- ordered Nb3Mo0.5W1.5 (Amm2, orthorhombic): PBEsol (remark: without LO-TO splitting) highest zone-center phonon 246 cm-1
- La3Ga2 (I4/mmm, tetragonal), +3% biaxial strain in the (001) plane, other dimensions held: SCAN+rVV10 density of states within about 0.2 eV of the Fermi level 1.193 states/eV per atom, energy relative to the unstrained cell 12.87 meV/atom, mean in-plane stress, positive in tension 2.349 GPa
- Co3Cr4(PO4)6 (P-1): r2SCAN+U largest spin moment within a sphere 2.62 μB
- CdZnTe2 (Cm, monoclinic): r2SCAN and r2SCAN+rVV10 electronic permittivity 7.71, ionic permittivity 2.81, refractive index 2.78, birefringence 0.018, reflectance below the gap 0.221, electronic polarisability 20.6 Å³ per formula unit
- BiBr3 (C2/m, monoclinic), +1% biaxial strain in the (001) plane: HSE06+BSE binding energy of the lowest direct exciton 0.561 eV, refractive index at 589 nm with excitons 2.597
- Sb4Te3 (R-3m, rhombohedral): r2SCAN+rVV10 formation energy -0.09 eV/atom
- FeB-type ZrGe: r2SCAN phonon energy below which half of the resistivity at 77 K lies 16 meV
- pre-perovskite PbTiO3, interstitial hydrogen atom (H_i): r2SCAN with HSE06 band edges (remark: further charges may be stable) transition level above valence band (+1/-1) 2.97 eV, transition level below conduction band (+1/-1) 0.55 eV
- CaIn2S4 (Cccm, orthorhombic), vacancy on the indium sublattice (V_In): r2SCAN with HSE06 band edges emission width at 300 K (electron capture at charge -2) 0.44 eV
- Cs2AcIO6 (R-3m, rhombohedral): r2SCAN field gradient Vzz (Ac) -0.029 ×10²¹ V/m², field gradient's asymmetry (Ac) 0.00
- Ga4Al2O9 (P-3c1): r2SCAN mean Bader basin volume (Ga) 7.0 Å³, mean Bader basin volume (Al) 3.2 Å³, mean Bader basin volume (O) 11.6 Å³
- Cr2Ni9As (P-1, triclinic): r2SCAN magnetic moment 0.00 μB/atom
- Mg4Zn4S7Se (P3m1, trigonal), -1.5% biaxial strain in the (10-10) plane: r2SCAN volume 21.1 Å³/atom
- largely disordered CuTi on amorphous HfO2 with 4.5 O/nm² between them: r2SCAN (remark: a learned potential made the glass) work function of the parted electrode 4.128 eV
- PbReO4F (P-1, triclinic): r2SCAN+rVV10 formation energy -1.90 eV/atom
- In3Se2S2 (C2/m, monoclinic): HSE06 bulk modulus 47 GPa